compound; symmetry; method; unit cell volume [Å³]; number of atoms in the cell
Ba1 O18 Pb5 Sr2 Ta4; P-6; PBEsol; 476.5; 30
NiAs-type manganese(II) oxide; P63/mmc; r2SCAN+U; 44.08; 4